Task: estimate the r²SCAN+rVV10 result for Y₂TbTl₃Te₆ in No. 12.
Answer: density of states effective mass for electrons 2.9 m_e, effective density of states in the conduction band at 300 K 1.3e+20 cm⁻³, energy separation to the next conduction band 0.21 eV, effective hole mass 0.22 m_e, valence band DOS mass 0.22 m_e and effective density of states in the valence band at 300 K 2.5e+18 cm⁻³